* rhombohedral calcium cyanamide (R-3m, No. 166), Ca_i defect, at the chemical potential limit most favorable to the defect: r2SCAN with HSE06 band edges (remark: further charges may be stable) formation energy with the Fermi level at midgap 2.12 eV
* rhombohedral Sc4Pt3Zn(10-11) surface (R-3m, No. 166), terminated by half a layer of Zn, with Sc beneath: r²SCAN surface energy σ 1.37 J m⁻²
* orthorhombic Sc11Mg9Ag4 (Cmmm, No. 65): r²SCAN g(EF) 0.84 per eV per atom
* SrCuScSe3 (P21/m): r2SCAN+SOC (remark: The undoped crystal's own electrons and holes change the coefficient by 10 μV/K or more up to 10¹⁸ per cm³ at 600 K and up to 10¹⁹ at 900 K, and the second set's often at heavier doping and lower temperature too. Those values, of which some even have their sign reversed, hang on the gap, and on giving electrons and holes the same relaxation time. r2SCAN usually makes a gap too narrow. HSE06 gives these bands a gap of 1.27 eV) intrinsic conductivity normalised by the scattering time τ along the axis of highest σ at 300 K 4e-05 ×10¹⁸ per Ω m s, intrinsic conductivity normalised by the scattering time τ along the axis of highest σ at 600 K 0.044 ×10¹⁸ per Ω m s, intrinsic conductivity normalised by the scattering time τ along the axis of highest σ at 900 K 0.52 ×10¹⁸ per Ω m s, undoped conductivity-to-relaxation-time ratio in the second most conductive principal direction at 300 K 1.6e-05 ×10¹⁸ per Ω m s, undoped conductivity-to-relaxation-time ratio in the second most conductive principal direction at 600 K 0.017 ×10¹⁸ per Ω m s, undoped conductivity-to-relaxation-time ratio in the second most conductive principal direction at 900 K 0.19 ×10¹⁸ per Ω m s
* y-yttrium disilicate, Mg_Y defect: DD-RSH-CAM (remark: further charges may be stable) (0/-1) defect level above the top of the valence band 2.61 eV, (0/-1) defect level below the bottom of the conduction band 6.45 eV
* monoclinic La8Ag2Ga (C2/m, No. 12): r²SCAN 450 nm reflectance 62 %, 550 nm reflectance 66 %, 633 nm reflectance 67 %, 650 nm reflectance 67 %
* hexagonal Zr3RhAl3Si2 (P-62m, No. 189): r²SCAN (remark: metallic, and in good metals electrons carry most of the heat) B/G ratio 2.01, compressional wave velocity 6.57 km s⁻¹, speed of sound (transverse waves) 3.59 km s⁻¹, average sound velocity 4.01 km s⁻¹, Debye temperature θD 466 K, theoretical minimum κL 1.2 W/(m K)
* monoclinic InAlPSb (P21/m, No. 11), neutral In_Al defect, 32-atom supercell, referenced to the pure elements: PBEsol formation energy E_f 0.75 eV
* rhombohedral MgZn3Se3Te (R3m, No. 160), Cu_Zn defect (site 3 of 3), substitution level 1/12: DD-RSH-CAM calculated E_gap (HOMO-LUMO) 0.000 eV
* rhombohedral Pd4Ag3 (R-3m, No. 166): revTPSS average volume per atom 15.3 Å³/atom
* tetragonal lithium tetrachloroaluminate (P-42c, No. 112): r²SCAN bulk modulus B0 9 GPa
* cubic ScZr3N4 (Pm-3m, No. 221): r²SCAN (remark: metallic, and in good metals electrons carry most of the heat) κe (Wiedemann–Franz, 300 K) 58 W/(m K), B/G ratio 1.49, compressional wave velocity 8.57 km s⁻¹, speed of sound (transverse waves) 5.10 km s⁻¹, average sound velocity 5.65 km s⁻¹, Debye temperature θD 737 K, theoretical minimum κL 2.0 W/(m K)
* Zr5Rh2In4 (Pbam): r²SCAN minimum Zr–Rh interatomic distance 2.68 angstrom, minimum Rh–In interatomic distance 2.87 angstrom, shortest Zr–Zr bond length 3.09 angstrom
* tetragonal Y2VRu5Si2 (P4/mbm, No. 127): r²SCAN bare intraband plasma frequency ħω_p 2.48 eV, lowest of the three principal unscreened plasma energies 2.11 eV, lowest plasmon energy ħω_pl 19.33 eV, solar absorptance αs (opaque) 46 %, T_lum (film thickness 10 nm) 16 %, energy width ΔE of the hyperbolic window 0.00 eV
* tetragonal TiMn2Co5 (I4/mmm, No. 139): r²SCAN λ_dip (reflectance) 520 nm, dip reflectivity R_dip 51 %
* hexagonal MgRh6As4 (P-6m2, No. 187): r²SCAN g(EF) 0.44 per eV per atom
* tetragonal BaMgAsF (P4/nmm, No. 129), As_F defect: r2SCAN with HSE06 band edges (remark: further charges may be stable) number of singly occupied orbitals in the +2 charge state 0.00, number of singly occupied orbitals in the +1 charge state 1, number of singly occupied orbitals in the 0 charge state 0.00, number of singly occupied orbitals in the -2 charge state 0.00
* monoclinic Mo2Cr3C2 (C2/m, No. 12): r2SCAN+SOC orbital magnetic moment of molybdenum with spins along the b axis -0.002 Bohr magnetons
* HfZrO4 (Pc), W on Hf's site next to a vacancy of Hf, an ordered alloy: HSE06 (remark: the host may rearrange around W_Hf–v_Hf(+1); W_Hf–v_Hf can rearrange into a lower defect; the host may rearrange around v_Hf(-1); v_Hf can rearrange into a lower defect; a level of W_Hf–v_Hf may be missing) pair binding energy (W_Hf[+2] + v_Hf[-1] → (W_Hf-v_Hf)[+1], positive if bound) 0.87 eV
* hexagonal Sc4AuZnC2 (P-6m2, No. 187): r²SCAN electron occupation of the 3d subshell per scandium atom 1.8, electron occupation of the 5d subshell per gold atom 9.7, centre of gravity of the occupied Au 5d states with respect to the Fermi energy -4.87 eV, electron occupation of the 3d subshell per zinc atom 10, centre of gravity of the occupied Zn 3d states with respect to the Fermi energy -7.14 eV, electron occupation of the 2p subshell per carbon atom 3.5
* orthorhombic CsFeAlF6 (Pnma, No. 62): r2SCAN+U total magnetic moment per atom 0.00 μ_B/atom
* calcite calcium carbonate (R-3c, No. 167): vdW-DF3-opt2 C33 87.6 GPa, C44 35.7 GPa, C66 47.5 GPa [observed: C33 79.7 GPa (calcite, single crystal), C44 32.69 GPa (calcite, single crystal, 300 K), C66 43.7 GPa (calcite, single crystal)]
* rhombohedral BaAl2O(BO3)2 (R32, No. 155), v_Ba defect: HSE06 (remark: further charges may be stable) (-1/-2) defect level above the top of the valence band 1.30 eV, (-1/-2) defect level below the bottom of the conduction band 5.09 eV
* monoclinic La3PdN (P2/m, No. 10): r2SCAN+rVV10 La 5d PDOS at EF (states/eV/La atom) 0.61, La 4f PDOS at EF (states/eV/La atom) 0.058, Pd 4d PDOS at EF (states/eV/Pd atom) 0.13, N 2p PDOS at EF (states/eV/N atom) 0.077
* monoclinic BaAgTaS4 (P21/m, No. 11): r2SCAN+rVV10 Ag-site Vzz -9.06 ×10²¹ V/m², silver electric field gradient (EFG) asymmetry parameter 0.63, Ba-site Vzz -7.60 ×10²¹ V/m², barium electric field gradient (EFG) asymmetry parameter 0.45, absolute value of the nuclear quadrupole coupling constant of barium 43.4 MHz, highest nuclear quadrupole resonance frequency of barium 22.4 MHz
* cubic Mg6MnS8 (Fm-3m, No. 225): r²SCAN bandgap pressure coefficient αP -11.8 meV/GPa, calculated band gap volume deformation potential 0.83 eV, calculated logarithmic volume derivative of the minimum direct bandgap 0.59 eV, logarithmic derivative of the magnetic moment with respect to volume 0.32, bulk modulus B 70.7 GPa
* monoclinic HfSn(PO4)2 (C2/m, No. 12): r²SCAN electron effective mass for density of states calculations 7.4 mₑ, Nc at 300 K 5.1e+20 per cm³, gap to the next-higher conduction band 0.54 eV, effective mass (holes) 1.8 mₑ, valence-band density-of-states effective mass 2.9 mₑ, Nv at 300 K 1.2e+20 per cm³
* tetragonal RuPd2NiGe2 (P-4m2, No. 115), +1.5% uniaxial strain parallel to [001]: PBEsol lowest ω_opt(Γ) (< 0 if imaginary) 84.70 1/cm
* chalcopyrite zinc tin arsenide, geometry: r2SCAN-rVV10: HSE06, changed by as much as spin-orbit coupling changes the semilocal one calculated E_gap 0.66 eV [observed: band gap 0.67 eV]
* TiCoSi (P-62m): r²SCAN ⟨ε2^inter⟩ (800–2500 nm) 21
* Ca2CrTaO6 (P21/c): r2SCAN+U me*[010] 0.72 mₑ, electron effective mass along the a axis 0.72 mₑ, effective mass of electrons along the ab-plane normal 2.3 mₑ
* hexagonal ScNiSn (P-62m, No. 189): r²SCAN bare intraband plasma frequency ħω_p 3.03 eV, lowest of the three principal unscreened plasma energies 1.01 eV, lowest plasmon energy ħω_pl 15.06 eV, solar absorptance αs (opaque) 45 %, T_lum (film thickness 10 nm) 21 %, energy width ΔE of the hyperbolic window 0.35 eV